DFT results

[r2SCAN+rVV10 with HSE06 band edges] barium zirconate (110)/zinc metatitanate (101̄4) junction: valence offset (film less substrate) = 0.119 eV, conduction offset (film less substrate) = 0.0370 eV